First-principles data

When Cu₂HgSnTe₃Se (space group Cm, No. 8) is calculated with HSE06 with spin–orbit coupling, the hole mass in the heaviest direction is 0.66 m_e, the hole density of states mass is 0.33 m_e and the effective density of valence states at 300 K is 4.7e+18 per cm³.